r2SCAN shifted to the HSE06 gap + spin-orbit coupling gives IrTe2Br in R3m a static refractive index n(0) of 3.34, an ε_inf of 11.1, a RI at 589 nm of 4.24, a birefringence in the long-wavelength limit of 0.331, a Δn at 589 nm of 0.474 and a direct-transition absorption onset at α = 1 × 10⁴ cm⁻¹ of 1.57 eV.